Crystal; Space group; Case; Functional; Defect formation energy [eV]
Cd3HgSe4; P-43m; neutral Cd-on-Hg antisite, 32-atom cell, from the pure elements; PET-OMAD-S (machine-learned potential); -0.75